BiSbS3 in Pnma
functional: HSE06+D3
volume of the unit cell (20 atoms): 465.8 Å³
volume per atom: 23.29 Å³

montroydite (HgO) in Pnma
functional: LDA
conventional cell volume (8 atoms): 114.3 Å³

rhombohedral BaIn6 in R-3m, No. 166
functional: r2SCAN
cell volume V (hexagonal axes, 21 atoms): 618.4 Å³

cubic Ca3AsSb in Pm-3m, No. 221
functional: PBE
unit cell volume (Z = 1): 165.3 Å³

rhombohedral MgSc2SnO6 in R3, No. 146
functional: rigid-ion Morse (force field)
unit cell volume (hexagonal axes): 347.9 Å³
number of formula units Z: 3

Ti3Pt2NiGe3 in I-4m2
functional: r2SCAN
conventional cell volume: 300.1 Å³
number of formula units Z: 2

tetragonal LiBaSF in P4/nmm, No. 129
functional: HSE06
cell volume (Z = 2): 159.0 Å³

tetragonal Sc5GaN6 in P4/mmm, No. 123
functional: TPSS
unit-cell volume (12 atoms): 134.8 Å³

tetragonal RuRhAu2 in I-4m2, No. 119
functional: HSE12s
volume of the unit cell: 122.0 Å³
number of atoms in the cell: 8

rock-salt chromium monotelluride
functional: SevenNet-l3i5 (machine-learned potential)
cell volume V (Z = 4): 187.2 Å³
volume per atom: 23.40 Å³

delta-MoN in P63mc
functional: r2SCAN
cell volume V: 160.6 Å³
number of atoms in the cell: 16

4H diamond (carbon)
functional: r2SCAN
volume of the conventional unit cell (8 atoms): 45.25 Å³

tetragonal Rb2HgO2 in I4/mmm, No. 139
functional: PET-OMat-S (machine-learned potential)
unit cell volume: 260.2 Å³
number of formula units Z: 2

AuSb4P5 in P-1
functional: r2SCAN+rVV10
unit-cell volume (Z = 4): 970.4 Å³

rhombohedral La2CrFeO6 in R-3, No. 148
functional: MACE-MPA-0 (machine-learned potential)
cell volume V (hexagonal axes, Z = 3): 372.8 Å³

trigonal Co2RuSi6 in P-3m1, No. 164
functional: MACE-MPA-0 (machine-learned potential)
unit-cell volume (Z = 1): 123.2 Å³